DFT results

crystal; symmetry; system; functional; remark; result
SnHf3O8; P2; O self-interstitial; r²SCAN with HSE06 band edges; -; "ZPL energy for hole capture by the -1 charge state 2.81 eV; Franck–Condon relaxation energy on hole trapping by the -1 charge state 1.95 eV; luminescence peak if a centre of charge -1 captures a hole radiatively 0.86 eV; 300 K emission peak width (FWHM) for capture of a VBM hole by the -1 charge state 0.79 eV"
B4 ZnO; -; Si on the O site; r²SCAN with HSE06 band edges; further charges may be stable; "ZPL energy for hole capture by the +2 charge state 1.62 eV; Franck–Condon relaxation energy on hole trapping by the +2 charge state 0.75 eV; average vibrational quantum for hole capture by a center of charge +2 48 meV; lower-bound estimate of the Huang–Rhys parameter S for hole trapping in charge state +2 15.6; luminescence peak if a centre of charge +2 captures a hole radiatively 0.87 eV"
La2O6S; C2/c; C on the O site, Wyckoff site 8f, x = 0.09, y = 0.37, z = 0.79; r²SCAN with HSE06 band edges; further charges may be stable; "ZPL energy for hole capture by the -2 charge state 3.58 eV; Franck–Condon relaxation energy on hole trapping by the -2 charge state 1.09 eV; average vibrational quantum for hole capture by a center of charge -2 79 meV; lower-bound estimate of the Huang–Rhys parameter S for hole trapping in charge state -2 13.9; classical activation energy for non-radiative capture of a hole by the defect with charge -2 1.41 eV; luminescence peak if a centre of charge -2 captures a hole radiatively 2.48 eV"
TiAs2O7; C2/c; H interstitial; r²SCAN with HSE06 band edges; -; "ZPL energy for hole capture by the 0 charge state 3.80 eV; Franck–Condon relaxation energy on hole trapping by the 0 charge state 0.80 eV; average vibrational quantum for hole capture by a center of charge 0 91 meV; lower-bound estimate of the Huang–Rhys parameter S for hole trapping in charge state 0 8.8; classical activation energy for non-radiative capture of a hole by the defect with charge 0 2.81 eV; luminescence peak if a centre of charge 0 captures a hole radiatively 3.00 eV"
YCuW2O8; P-1; Mg on Cu's site; r²SCAN with HSE06 band edges; further charges may be stable; "ZPL energy for hole capture by the 0 charge state 1.83 eV; Franck–Condon relaxation energy on hole trapping by the 0 charge state 0.76 eV; average vibrational quantum for hole capture by a center of charge 0 69 meV; lower-bound estimate of the Huang–Rhys parameter S for hole trapping in charge state 0 11.1; classical activation energy for non-radiative capture of a hole by the defect with charge 0 0.38 eV; luminescence peak if a centre of charge 0 captures a hole radiatively 1.07 eV"
ScLi2IO6; R3; C on the O site, Wyckoff position 9b at (0.01, 0.38, 0.45); r²SCAN with HSE06 band edges; further charges may be stable; "ZPL energy for hole capture by the +1 charge state 2.93 eV; Franck–Condon relaxation energy on hole trapping by the +1 charge state 1.71 eV; average vibrational quantum for hole capture by a center of charge +1 56 meV; lower-bound estimate of the Huang–Rhys parameter S for hole trapping in charge state +1 30.8"
PdP2O6; C2/c; Pd monovacancy; r²SCAN with HSE06 band edges; The perfect crystal gains by a distortion that a defect or a carrier set off in another calculation, so it is probably unstable at 0 K, and these numbers are for the undistorted form; "ZPL (e⁻ capture at q = -1) 2.00 eV; structural relaxation energy after a defect of charge -1 captures an electron 1.06 eV; average phonon energy for electron capture in charge state -1 106 meV; classical barrier for nonradiative electron capture in the -1 charge state 0.21 eV; vertical emission energy for radiative electron capture by the -1 state 0.94 eV; emission linewidth at 300 K for electron capture by the -1 charge state 0.80 eV"
C6H6N4O3Pb; P-1; F on the O site, atomic position 2i: 0.21, 0.11, 0.02; r²SCAN+rVV10 with HSE06 band edges; -; "ZPL energy for hole capture by the 0 charge state 2.15 eV; Franck–Condon relaxation energy on hole trapping by the 0 charge state 1.99 eV; average vibrational quantum for hole capture by a center of charge 0 80 meV; lower-bound estimate of the Huang–Rhys parameter S for hole trapping in charge state 0 25.0; classical activation energy for non-radiative capture of a hole by the defect with charge 0 0.00 eV"
m-HfO2; -; Cr interstitial; r²SCAN with HSE06 band edges; -; "ZPL (e⁻ capture at q = +3) 3.53 eV; structural relaxation energy after a defect of charge +3 captures an electron 1.41 eV; average phonon energy for electron capture in charge state +3 54 meV; S (Huang–Rhys, lower bound) for e⁻ capture at q = +3 26.0; classical barrier for nonradiative electron capture in the +3 charge state 0.80 eV; vertical emission energy for radiative electron capture by the +3 state 2.12 eV"
BaSnP2O8; C2/m; O self-interstitial; r²SCAN with HSE06 band edges; -; "ZPL energy for hole capture by the -1 charge state 3.15 eV; Franck–Condon relaxation energy on hole trapping by the -1 charge state 2.64 eV"
Rb2SeI2Cl4; I4/m; I monovacancy; r²SCAN+rVV10 with HSE06 band edges; -; "ZPL (e⁻ capture at q = +1) 1.19 eV; classical barrier for nonradiative electron capture in the +1 charge state 0.03 eV"
SnCa6O8; Fm-3m; Ca-on-Sn antisite; r²SCAN with HSE06 band edges; further charges may be stable; "ZPL (e⁻ capture at q = -1) 2.90 eV; structural relaxation energy after a defect of charge -1 captures an electron 0.88 eV; average phonon energy for electron capture in charge state -1 51 meV; S (Huang–Rhys, lower bound) for e⁻ capture at q = -1 17.1; classical barrier for nonradiative electron capture in the -1 charge state 1.17 eV; vertical emission energy for radiative electron capture by the -1 state 2.02 eV"
Be2SeS; I-42d; Se vacancy; r²SCAN with HSE06 band edges; further charges may be stable; "ZPL energy for hole capture by the +1 charge state 1.96 eV; Franck–Condon relaxation energy on hole trapping by the +1 charge state 0.87 eV; average vibrational quantum for hole capture by a center of charge +1 48 meV; lower-bound estimate of the Huang–Rhys parameter S for hole trapping in charge state +1 18.0; classical activation energy for non-radiative capture of a hole by the defect with charge +1 0.35 eV"
KGeH3; P2_1/m; Al on the Ge site; r²SCAN with HSE06 band edges; -; "ZPL energy for hole capture by the -1 charge state 2.12 eV; Franck–Condon relaxation energy on hole trapping by the -1 charge state 0.72 eV; average vibrational quantum for hole capture by a center of charge -1 105 meV; classical activation energy for non-radiative capture of a hole by the defect with charge -1 0.68 eV; luminescence peak if a centre of charge -1 captures a hole radiatively 1.40 eV; 300 K emission peak width (FWHM) for capture of a VBM hole by the -1 charge state 0.66 eV"
alpha-P3N5; C2/c; C on the N site, Wyckoff site 8f, x = 0.14, y = 0.36, z = 0.9; r²SCAN with HSE06 band edges; -; "ZPL (e⁻ capture at q = 0) 3.44 eV; structural relaxation energy after a defect of charge 0 captures an electron 0.84 eV; average phonon energy for electron capture in charge state 0 111 meV; S (Huang–Rhys, lower bound) for e⁻ capture at q = 0 7.6; classical barrier for nonradiative electron capture in the 0 charge state 2.00 eV; vertical emission energy for radiative electron capture by the 0 state 2.59 eV"
orthorhombic SrSnO3; Pnma; interstitial O; r²SCAN with HSE06 band edges; further charges may be stable; "ZPL (e⁻ capture at q = +1) 2.55 eV; structural relaxation energy after a defect of charge +1 captures an electron 1.04 eV; average phonon energy for electron capture in charge state +1 77 meV; S (Huang–Rhys, lower bound) for e⁻ capture at q = +1 13.4; classical barrier for nonradiative electron capture in the +1 charge state 0.55 eV; vertical emission energy for radiative electron capture by the +1 state 1.51 eV"
GaCuTeS; Cc; Tm on the Cu site; r²SCAN with HSE06 band edges; further charges may be stable; "ZPL (e⁻ capture at q = +1) 0.82 eV; structural relaxation energy after a defect of charge +1 captures an electron 0.52 eV; average phonon energy for electron capture in charge state +1 21 meV; S (Huang–Rhys, lower bound) for e⁻ capture at q = +1 25.4; classical barrier for nonradiative electron capture in the +1 charge state 0.04 eV"
SrBa3Sb2O9; P-1; Si on the Sb site, atomic position 2i: 0.36, 0.69, 0.16; r²SCAN with HSE06 band edges; -; "ZPL (e⁻ capture at q = 0) 3.14 eV; structural relaxation energy after a defect of charge 0 captures an electron 1.39 eV; average phonon energy for electron capture in charge state 0 62 meV; classical barrier for nonradiative electron capture in the 0 charge state 0.55 eV; vertical emission energy for radiative electron capture by the 0 state 1.75 eV; emission linewidth at 300 K for electron capture by the 0 charge state 0.76 eV"
post-titanite CaGe2O5; -; Li on the Ca site; r²SCAN with HSE06 band edges; further charges may be stable; "ZPL (e⁻ capture at q = 0) 3.23 eV; structural relaxation energy after a defect of charge 0 captures an electron 1.24 eV; average phonon energy for electron capture in charge state 0 61 meV; S (Huang–Rhys, lower bound) for e⁻ capture at q = 0 20.2; classical barrier for nonradiative electron capture in the 0 charge state 0.80 eV; vertical emission energy for radiative electron capture by the 0 state 1.99 eV"
PbC12N4H10Br2; P-1; S on the N site, atomic position 2i: 0.49, 0.56, 0.47; r²SCAN+rVV10 with HSE06 band edges; further charges may be stable; "ZPL (e⁻ capture at q = +1) 1.83 eV; structural relaxation energy after a defect of charge +1 captures an electron 0.36 eV; average phonon energy for electron capture in charge state +1 91 meV; classical barrier for nonradiative electron capture in the +1 charge state 1.50 eV; vertical emission energy for radiative electron capture by the +1 state 1.47 eV"
3C-SiC; F-43m; interstitial Pt; r²SCAN with HSE06 band edges; further charges may be stable; "ZPL (e⁻ capture at q = +2) 1.31 eV; structural relaxation energy after a defect of charge +2 captures an electron 0.48 eV; average phonon energy for electron capture in charge state +2 71 meV; classical barrier for nonradiative electron capture in the +2 charge state 0.35 eV; vertical emission energy for radiative electron capture by the +2 state 0.83 eV; emission linewidth at 300 K for electron capture by the +2 charge state 0.47 eV"
BaHf(PO4)2; C2/m; N on O's site, site 8j at 0.03 0.26 0.31; r²SCAN with HSE06 band edges; -; ZPL (e⁻ capture at q = 0) 4.30 eV
orthorhombic Sb2Se3; Pnma; Si on the Sb site, Wyckoff position 4c at (0.36, 0.25, 0.96); r²SCAN+rVV10 with HSE06 band edges; -; "ZPL energy for hole capture by the -1 charge state 0.80 eV; Franck–Condon relaxation energy on hole trapping by the -1 charge state 0.45 eV; average vibrational quantum for hole capture by a center of charge -1 21 meV; lower-bound estimate of the Huang–Rhys parameter S for hole trapping in charge state -1 21.5; classical activation energy for non-radiative capture of a hole by the defect with charge -1 0.07 eV"
Pd2La2O5; P4_2/m; H interstitial; r²SCAN with HSE06 band edges; -; "ZPL energy for hole capture by the -1 charge state 2.09 eV; Franck–Condon relaxation energy on hole trapping by the -1 charge state 0.57 eV; average vibrational quantum for hole capture by a center of charge -1 129 meV; classical activation energy for non-radiative capture of a hole by the defect with charge -1 1.00 eV; luminescence peak if a centre of charge -1 captures a hole radiatively 1.52 eV; 300 K emission peak width (FWHM) for capture of a VBM hole by the -1 charge state 0.64 eV"
β-Si3N4; -; P on the Si site; r²SCAN with HSE06 band edges; -; "ZPL energy for hole capture by the -3 charge state 4.82 eV; Franck–Condon relaxation energy on hole trapping by the -3 charge state 1.25 eV; average vibrational quantum for hole capture by a center of charge -3 72 meV; classical activation energy for non-radiative capture of a hole by the defect with charge -3 2.54 eV; luminescence peak if a centre of charge -3 captures a hole radiatively 3.57 eV; 300 K emission peak width (FWHM) for capture of a VBM hole by the -3 charge state 0.75 eV"
tetragonal VLaO4; -; La self-interstitial; r²SCAN with HSE06 band edges; further charges may be stable; "ZPL energy for hole capture by the +2 charge state 3.02 eV; Franck–Condon relaxation energy on hole trapping by the +2 charge state 1.15 eV; average vibrational quantum for hole capture by a center of charge +2 74 meV; lower-bound estimate of the Huang–Rhys parameter S for hole trapping in charge state +2 15.6; classical activation energy for non-radiative capture of a hole by the defect with charge +2 0.76 eV; luminescence peak if a centre of charge +2 captures a hole radiatively 1.87 eV"
ZrRhNaO4; Imma; Nb on the Zr site; r²SCAN with HSE06 band edges; -; "ZPL energy for hole capture by the 0 charge state 1.91 eV; classical activation energy for non-radiative capture of a hole by the defect with charge 0 0.07 eV"
Mg3WN4; Pmn21; interstitial Mg; r²SCAN with HSE06 band edges; -; "ZPL energy for hole capture by the +1 charge state 3.55 eV; average vibrational quantum for hole capture by a center of charge +1 82 meV; luminescence peak if a centre of charge +1 captures a hole radiatively 2.74 eV"
α-Al2O3; R-3c; Mo on Al's site; HSE06; -; "ZPL (e⁻ capture at q = +1) 4.66 eV; structural relaxation energy after a defect of charge +1 captures an electron 1.12 eV; average phonon energy for electron capture in charge state +1 99 meV; S (Huang–Rhys, lower bound) for e⁻ capture at q = +1 11.4; classical barrier for nonradiative electron capture in the +1 charge state 2.79 eV; vertical emission energy for radiative electron capture by the +1 state 3.54 eV"
AuInS; P21/c; Cr on In's site; r²SCAN with HSE06 band edges; further charges may be stable; "ZPL energy for hole capture by the -1 charge state 0.95 eV; Franck–Condon relaxation energy on hole trapping by the -1 charge state 0.20 eV; average vibrational quantum for hole capture by a center of charge -1 23 meV; lower-bound estimate of the Huang–Rhys parameter S for hole trapping in charge state -1 9.0; classical activation energy for non-radiative capture of a hole by the defect with charge -1 0.68 eV; luminescence peak if a centre of charge -1 captures a hole radiatively 0.74 eV"
Rb2PtCl6; Fm-3m; interstitial Li; r²SCAN+rVV10 with HSE06 band edges; further charges may be stable; "ZPL energy for hole capture by the 0 charge state 2.11 eV; Franck–Condon relaxation energy on hole trapping by the 0 charge state 0.86 eV; average vibrational quantum for hole capture by a center of charge 0 28 meV; lower-bound estimate of the Huang–Rhys parameter S for hole trapping in charge state 0 30.5; classical activation energy for non-radiative capture of a hole by the defect with charge 0 0.45 eV; luminescence peak if a centre of charge 0 captures a hole radiatively 1.25 eV"
double perovskite NbDySr2O6; -; Eu on the Dy site; r²SCAN with HSE06 band edges; -; "ZPL (e⁻ capture at q = +1) 3.57 eV; structural relaxation energy after a defect of charge +1 captures an electron 0.64 eV; average phonon energy for electron capture in charge state +1 73 meV; S (Huang–Rhys, lower bound) for e⁻ capture at q = +1 8.8; classical barrier for nonradiative electron capture in the +1 charge state 3.36 eV; vertical emission energy for radiative electron capture by the +1 state 2.93 eV"